First-principles data

| Crystal | Space group | Method | Result |
|---|---|---|---|
| Zr5Ir3 | P63/mcm, no. 193 | DFT-r2SCAN | cell volume 309.0 Å³; number of atoms in the cell 16 |
| Sc4ZrN4 | C2/m, no. 12 | DFT-r2SCAN | cell volume (18 atoms) 233.5 Å³ |